Simulation summary

compound, symmetry, functional, remark, result
Ti2Rh5P, Pbam, r²SCAN, -, absorption of a small sphere in water (400 to 700 nm) 6.4 μm²/μm³; absorption of a small sphere in water (700 to 1350 nm) 3.0 μm²/μm³
La2YSnC, P4/mmm, r²SCAN, -, field gradient Vzz (Sn) -6.93 ×10²¹ V/m²; field gradient's asymmetry (Sn) 0.00; field gradient Vzz (C) 0.35 ×10²¹ V/m²; field gradient's asymmetry (C) 0.00
YMo2SiC, Cmcm, r²SCAN, -, field gradient Vzz (Si) 2.08 ×10²¹ V/m²; field gradient's asymmetry (Si) 0.59; field gradient Vzz (C) -3.51 ×10²¹ V/m²; field gradient's asymmetry (C) 0.41
TiRu2PtAl2, Cmmm, GGA-PBEsol, without LO-TO splitting, highest zone-center phonon frequency 350 cm-1
C10H18N2O2, P-1, r²SCAN+rVV10, -, mean Bader basin volume (C) 8.1 Å³; mean Bader basin volume (H) 6.4 Å³; mean Bader basin volume (O) 16.5 Å³; mean Bader basin volume (N) 13.5 Å³
Sc2NiSn, P2_1/m, r²SCAN, -, states at Fermi level with spin-orbit coupling 0.35 per eV per atom
Ca3Cd(CO3)4, R32, r²SCAN, -, energy above hull 35 meV/atom; cohesive energy 5.76 eV/atom; density 3.16 g/cm³
a-GaO0.91N0.39/4H-SiC, -, r²SCAN with hybrid band edges, a learned potential made the glass, hole barrier 1.415 eV